DFT results

Crystal, Symmetry, System, Theory, Remark, Result, measured
FeO, #71, -, r2SCAN+U, -, density 5.84 g/cm³, "FeO (cubic, Fm-3m): density = 5700 kg/m³, or 5.7 g/cm³ (298 K)"
PtCu2, #12, +3% isotropic strain within the (001) plane, PET-MAD-S 1.6 (machine-learned potential), -, "energy relative to the unstrained cell 19.73 meV/atom; mean in-plane stress, positive in tension 7.851 GPa", -
ordered SnS1.5Se0.5, #6, "2D slab, 3 layers thick", PBE+D3(BJ), -, cleavage energy 0.34 J/m2, -
Ta2VN3, P-6m2, -, LDA, -, formation energy -1.59 eV/atom, -
alpha-AlF3, R-3c, -3% biaxial strain in the (0001) plane, PBEsol+D3, -, calculated band gap 7.84 eV, unstrained AlF3 (R-3c): band gap = 11.0 eV (approximate value)
Ir3Pt2Be3, #123, -, r2SCAN, -, formation energy -0.51 eV/atom, -
NaAuTe, #129, -, PET-OMAD-S (machine-learned potential), -, lowest optical phonon at the zone centre (negative if imaginary) -28.65 cm⁻¹, -
CaZn2N2, #164, -, PBE, -, volume 12.7 Å³/atom, -
ScNbN2, #166, -, r2SCAN, -, volume 10.8 Å³/atom, -
Pd, -, -, PBE, doubtful, density of states within about 0.4 eV of the Fermi level 1.674 states/eV per atom, -
Be center in Al12Ga24N36, -, -, VASP (HSE06 on PBE+U geometries), -, level above the valence edge 0.6704 eV; barrier to hole capture 3.67e-05 eV; log10 of the hole capture coefficient -4.48 cm³/s; DLTS peak temperature 264 K, -
LiHgGaF6, P-31c, -, r2SCAN, -, formation energy -2.51 eV/atom, -
LiPb2Sn, #225, -, LDA, -, calculated band gap 0.00 eV, -
8H-ZnS, P63mc, +3% uniaxial strain along [0001], HSE06@PBE, -, calculated band gap 2.98 eV, "unstrained ZnS (8H, P63mc): band gap = 3.83 eV"
Co2TaGa, #225, "double counting: fixed, kelvin: 600", "PBEsol+DMFT at 600 K with a fixed double counting, paramagnetic", -, "paramagnet's gap by DMFT 0.0 eV; mass enhancement by DMFT 1.9; electronic heat capacity coefficient γ by DMFT, per formula unit 21.8 mJ/(mol K²); paramagnet's largest lasting local moment along one axis by DMFT 0.5 μB; largest instantaneous local moment along one axis by DMFT 1.46 μB", -
Y2MgFeO6, #14, -, r2SCAN+U, -, largest atomic moment 3.33 μB; magnetisation 0.00 T; lead of parallel spins over the best other order -4.6 meV per magnetic atom, -
Ir2Se3, #167, -, r2SCAN, -, density 10.81 g/cm³; cohesive energy 4.69 eV/atom, -
Cs2WO4, #62, -, "G0W0@r2SCAN, before the exciton", -, "calculated band gap by G0W0, before the exciton 7.60 eV", -
Cu2ZrCl6, #147, -, r2SCAN+D4, -, density 3.46 g/cm³; energy above competing phases 20 meV/atom, -
antifluorite Rb2Te, -, -, PBE, -, volume 53.7 Å³/atom, -
ordered Ba0.5Sr0.5Te, #123, -, PBEsol, -, density 5.084 g/cm³; mean distance to the nearest neighbour 3.397 Å; mean distance from Ba to its 6 nearest neighbours 3.397 Å; mean distance from Sr to its 6 nearest neighbours 3.397 Å, -
Sr2NbO4, #123, -, r2SCAN+rVV10, -, formation energy -3.09 eV/atom, -
PbTa2O6, #123, NSP calculation, r2SCAN, -, volume 13.8 Å³/atom, -
Au3In2Sn4, #44, -, r2SCAN, -, bulk modulus 73 GPa, -
Li2GeS3, #9, -, HSE06, -, calculated least direct gap 3.65 eV, -
beta-CdUO4, -, -, HSE06, -, calculated band gap 3.87 eV, -
Tl2ZrBr6, #225, -, HSEsol, -, calculated band gap 3.57 eV, -
Zr2CuP, P21/m, -, PBEsol, -, density 6.49 g/cm³; states at Fermi level 0.58 per eV per atom, -
InAlO3, R3c, "(11-20) surface, 7.7 Å film", PBEsol, -, surface ionization energy 6.64 eV, -
HfMoSi, #156, -, PBEsol, -, lowest optical phonon at the zone centre (negative if imaginary) 127.0 cm⁻¹; resistivity from phonons at 300 K (in the basal plane) 36.05 μΩ cm; resistivity from phonons at 300 K (along c) 67.36 μΩ cm; electron-phonon coupling constant λ 0.715; electrons' mean free path at 300 K 3.968 nm, -
Sn2NbS2, #160, -, LDA, -, magnetic moment 0.00 μB/atom, -
Li3PS4, #121, -, r2SCAN, -, formation energy -1.07 eV/atom, -